Crystal  Space group  Method  Closest atom–atom distance [Å]
In2AlF6  C2/m  DFT-r2SCAN  1.791